Calculated properties

## LiO$_3$Ru [P2$_1$/m, No. 11]
SevenNet-0 (machine-learned potential) results
bulk modulus K: 66 GPa

## MnNi$_2$Zn$_2$ [C2/m, No. 12]
r2SCAN meta-GGA results
bulk modulus K: 146 GPa

## CuFeO$_6$Y$_2$ [P2$_1$/c, No. 14]
r²SCAN+U results
bulk modulus K: 190 GPa

## HgGa4P4Te [R3m]
PET-MAD-S 1.6 (machine-learned potential) results
bulk modulus K: 69 GPa

## Ni$_5$Si$_3$Y [Pnma, No. 62]
r2SCAN meta-GGA results
bulk modulus K: 178 GPa

## CdCu$_2$SSiTe$_3$ [Cm, No. 8]
MACE-MPA-0+D3(BJ) (machine-learned potential) results
bulk modulus K: 56 GPa

## AlGaGe$_2$Tc$_2$ [P4mm, No. 99]
r2SCAN meta-GGA results
bulk modulus K: 187 GPa

## AuGaPt$_2$ [P4/mmm, No. 123]
r2SCAN meta-GGA results
bulk modulus K: 207 GPa

## CuFeIn$_2$Ir$_2$Ti$_2$ [P-4m2, No. 115]
r2SCAN meta-GGA results
bulk modulus K: 175 GPa

## Fe$_7$Sn$_8$ [P2/m, No. 10]
r2SCAN meta-GGA results
bulk modulus K: 84 GPa

## GeSi$_3$Ta$_2$ [P4/nmm, No. 129]
GGA-PBEsol results
bulk modulus K: 186 GPa

## Au$_3$PdSr$_4$ [Pmm2, No. 25]
r2SCAN meta-GGA results
bulk modulus K: 43 GPa

## AsRhTi [F-43m, No. 216]
r2SCAN meta-GGA results
bulk modulus K: 170 GPa

## Ca$_2$GaPt$_2$Sn$_3$ [Cm, No. 8]
r2SCAN meta-GGA results
bulk modulus K: 71 GPa

## GeK$_2$Se$_3$ [P2$_1$/c, No. 14]
r²SCAN+rVV10 results
bulk modulus K: 15 GPa

## N$_2$WZn [P3m1, No. 156]
r2SCAN meta-GGA results
bulk modulus K: 272 GPa

## FeNi$_4$Pt$_4$ [I4/mmm, No. 139]
r2SCAN meta-GGA results
bulk modulus K: 234 GPa

## BiGaGe$_{10}$O$_{24}$ [Cmm2, No. 35]
r2SCAN meta-GGA results
bulk modulus K: 233 GPa

## Co$_2$NiTa [P4/mmm, No. 123]
r2SCAN meta-GGA results
bulk modulus K: 251 GPa

## Ag$_5$Ga$_3$ [C2/m, No. 12]
PET-OMat-S (machine-learned potential) results
bulk modulus K: 71 GPa

## Fe$_7$Ni$_3$ [C2/m, No. 12]
MACE-MPA-0 (machine-learned potential) results
bulk modulus K: 144 GPa

## PtSr$_2$Zn$_3$ [Fmmm, No. 69]
r2SCAN meta-GGA results
bulk modulus K: 48 GPa

## EuPdTl$_2$ [Cmcm, No. 63]
r2SCAN meta-GGA results
bulk modulus K: 54 GPa

## CdK$_2$O$_2$ [Pbcn, No. 60]
r2SCAN meta-GGA results
bulk modulus K: 47 GPa